crystal & symmetry & system & method & remark & charge state with the lowest formation energy at every EF in the gap [e] \\
\hline
α-SnO & P4/nmm & F on O's site next to N on O's site & HSE06 & shallow levels aren't counted & 0 \\
zinc-blende GaAs & F-43m & Mg on Ga's site next to Te on As's site & HSE06 & shallow levels aren't counted & 0 \\